Calculated properties

crystal & theory & result \\
\hline
Pm-3m RuAl(100) on I-4 BPO4(100) & r2SCAN+rVV10 & shortest distance across 1.89 Å; interface dipole -0.745 eV \\
Fm-3m VH2(111) on I41md NbAs(001) & r2SCAN+rVV10 & shortest distance across 1.92 Å \\
ZrN(100) (Fm$\bar{3}$m)/Sc$_{2}$O$_{3}$(100) (Ia$\bar{3}$) junction & r2SCAN+rVV10 & shortest distance across 2.00 Å; interface dipole -1.47 eV \\
Ag$_{2}$F(10$\bar{1}$0) (P$\bar{3}$m1)/SnO$_{2}$(110) (P4$_{2}$/mnm) junction, lattice match 2 & r2SCAN+rVV10 & shortest distance across 2.02 Å; interface dipole -1.24 eV \\
P-6m2 MoP(10-11) on P63/m Si3N4(10-10) & r2SCAN+rVV10 & shortest distance across 1.68 Å; interface dipole -0.764 eV \\
MgAl$_{2}$O$_{4}$(100) (Fd$\bar{3}$m)/Cu$_{3}$TaTe$_{4}$(100) (P$\bar{4}$3m) junction, lattice match 2 & r2SCAN+rVV10 & shortest distance across 2.06 Å \\
Ti(0001) (P6$_{3}$/mmc)/Ag$_{3}$AsS$_{4}$(010) (Pmn2$_{1}$) junction & r2SCAN+rVV10 & shortest distance across 2.30 Å; interface dipole -0.812 eV \\
BaAu$_{2}$P$_{4}$(001) (Fddd)/MgO$_{2}$H$_{2}$(0001) (P$\bar{3}$m1) junction & r2SCAN+rVV10 & shortest distance across 2.46 Å \\
LuIr$_{2}$(111) (Fd$\bar{3}$m)/Sc$_{2}$O$_{2}$S(0001) (P6$_{3}$/mmc) junction & r2SCAN+rVV10 & shortest distance across 2.13 Å; interface dipole 0.92 eV \\
Pnma PtSi(100) on F-43m ZnS(110) & r2SCAN+rVV10 & shortest distance across 2.18 Å; interface dipole 0.0714 eV \\
LuIr$_{2}$(100) (Fd$\bar{3}$m)/As$_{2}$O$_{5}$(100) (P2$_{1}$2$_{1}$2$_{1}$) junction & r2SCAN+rVV10 & shortest distance across 2.03 Å; interface dipole -2.68 eV \\
YPt$_{3}$(111) (Pm$\bar{3}$m)/Ta$_{2}$O$_{5}$(100) (C2/c) junction & r2SCAN+rVV10 & shortest distance across 2.18 Å; interface dipole -1.01 eV \\
SrSb$_{2}$O$_{6}$(10$\bar{1}$2) (P$\bar{3}$1m)/Ga$_{2}$AsP(001) (P$\bar{4}$m2) [zincblende (100)] junction & r2SCAN+rVV10 & shortest distance across 1.85 Å \\
F-43m CdS(100) on P-4m2 AlInAs2(001) [zincblende (100)], fit 4 & r2SCAN+rVV10 & shortest distance across 2.39 Å \\
BaAg$_{5}$(11$\bar{2}$1) (P6/mmm)/ZnPdF$_{6}$(01$\bar{1}$2) (R$\bar{3}$) junction & r2SCAN+rVV10 & shortest distance across 2.17 Å; interface dipole -4.38 eV \\
R3c BiFeO3(11-20) on P31c Si3N4(10-10) & r2SCAN+rVV10 & shortest distance across 1.63 Å \\